Simulation summary

## C<sub>14</sub>H<sub>18</sub>O<sub>12</sub>S<sub>2</sub>Zn [P-1]
r2SCAN+rVV10 results
m* of holes at 12° from the a-axis: 2.3 m_e
m<sub>h</sub>* (12° from b*): 4.1 m_e

## Cl<sub>4</sub>CsMnRb [P2<sub>1</sub>/m]
r2SCAN+U+rVV10 results
b-axis hole effective mass: 0.68 m_e
a-axis hole mass m<sub>h</sub>,a: 22 m_e

## ClFeMoO<sub>4</sub> [P4/nmm]
r2SCAN+U results
hole eff. mass (ab plane): 5.4 m_e
m*<sub>h</sub>,∥c: 7.3 m_e

## MgNiBr4 [R-3m]
r2SCAN+U+rVV10 results
hole eff. mass (ab plane): 1.6 m_e